Zr8Pd5Pt3Sn2Ge2Si4 [Cm] by DFT (PBEsol) => unit-cell volume 922.9 Å³, number of atoms in the cell 48
Na2PdP2S6 [C2/m] by r2SCAN+rVV10 => unit-cell volume (22 atoms) 485.1 Å³